compound; space group; method; result
trigonal Ge6SiSn5; P31m, trigonal; PET-OMAD-S (machine-learned potential); "volume of the unit cell 325.4 Å³; number of formula units Z 1"
rhombohedral Cu3Pt2; R-3m, rhombohedral; hybrid DFT (HSE06); "cell volume (hexagonal axes) 202.2 Å³; number of atoms in the cell 15; volume per atom 13.48 Å³"